Computed values

Ga7WSi8O28 (space group P1); DFT (r2SCAN) (remark: the magnetic order is undecided); total spin moment per formula unit 3.00 μB
Al2FeCr (space group Fm-3m, No. 225); DFT (r2SCAN); total spin moment per formula unit 3.27 μB
Ga3Ru4Fe (space group I4/mmm, No. 139); DFT (r2SCAN); total spin moment per formula unit 0.00 μB
α-sodium aluminate; r²SCAN+U; total spin moment per formula unit 0.00 μB
CoSbS3 (space group Pnma, No. 62); DFT (r2SCAN); total spin moment per formula unit 0.00 μB
C3H3N3Cl4 (space group P1, No. 1); r²SCAN+D4; total spin moment per formula unit 0.00 μB
MnBiNaF6 (space group P-31c, No. 163); r²SCAN+U; total spin moment per formula unit 0.00 μB
In4Sb3 (space group R-3m); rev-vdW-DF2; total spin moment per formula unit 0.00 μB
GaCu3 (space group I4/mmm, No. 139); DFT (r2SCAN); total spin moment per formula unit 0.00 μB
BeRbF3 (space group P2_12_12_1, No. 19); DFT (PBE); total spin moment per formula unit 0.00 μB
Mn2ZnCu3Ca2Se8 (space group Cm, No. 8); DFT (r2SCAN); total spin moment per formula unit 0.00 μB
InPtTi (space group P-62m, No. 189); DFT (r2SCAN); total spin moment per formula unit 0.00 μB
Rb2ZnNiCl6 (space group P-3m1); DFT (LDA) (remark: another spin order may be lower); total spin moment per formula unit 2.0 μB
Sn2NiF6 (space group Pa-3, No. 205); r²SCAN+U; total spin moment per formula unit 0.00 μB
KZn4AsP2 (space group R-3m); DFT (PBEsol); total spin moment per formula unit 0.00 μB
Ni6PtFe (space group Fm-3m, No. 225); DFT (PBE) (remark: another spin order may be lower); total spin moment per formula unit 6.91 μB
Y8CN3 (space group R-3m, No. 166); r²SCAN+rVV10; total spin moment per formula unit 0.00 μB
GaZn2Co (space group Cmmm, No. 65); DFT (r2SCAN); total spin moment per formula unit 0.59 μB
monoclinic thallium gallium diselenide (space group C2/c, No. 15); r²SCAN+rVV10; total spin moment per formula unit 0.00 μB
palladium chloride (space group C2/m, No. 12); r²SCAN+rVV10; total spin moment per formula unit 0.00 μB
CaBaS2 (space group R-3m, No. 166); r²SCAN+rVV10; total spin moment per formula unit 0.00 μB
Ni2O3 (space group Fdd2); r²SCAN+U; total spin moment per formula unit 2.0 μB
LiVSe2 (space group P-3m1); r²SCAN+rVV10 (remark: the magnetic order is undecided); total spin moment per formula unit 2.0 μB
ErKTe2 (space group R-3m, No. 166); DFT (PBEsol) (remark: other calculations of this phase find no net moment); total spin moment per formula unit 2.80 μB
ferric vanadate (space group Cmmm, No. 65); DFT (LDA) (remark: other calculations of this phase find no net moment); total spin moment per formula unit 1.56 μB
Ni7Fe (space group P-6m2, No. 187); HISS; total spin moment per formula unit 9.01 μB
Ni2Ir3Ag (space group P3m1, No. 156); RPBE (remark: another spin order may be lower); total spin moment per formula unit 1.84 μB
AlTh3H (space group Pm-3m, No. 221); DFT (r2SCAN); total spin moment per formula unit 0.00 μB
Be2CaN2 (space group P-3m1, No. 164); DFT (PBE); total spin moment per formula unit 0.00 μB
Co3Ta3Ge2Si (space group P2_1/m, No. 11); DFT (PBE); total spin moment per formula unit 0.00 μB
layered perovskite TiLaNaO4; DFT (r2SCAN); total spin moment per formula unit 0.00 μB
tristrontium aluminate (space group R3c, No. 161); DFT (r2SCAN); total spin moment per formula unit 0.00 μB